DFT results

With r2SCAN, we obtain for orthorhombic Cd2In2O5 (space group #46) a net moment of 0.00 μB per formula unit.

With r2SCAN+rVV10, we obtain for rhombohedral KScS2 (space group #166) a magnetic moment of 0.00 μB/formula unit.

Calculations on VNi5As (space group P4/mmm) with LDA yield a net magnetic moment of 0.35 μB per formula unit.

Calculations on orthorhombic NaCaPbInSe4 (space group #74) with r2SCAN yield a total spin moment per formula unit of 0.00 μB.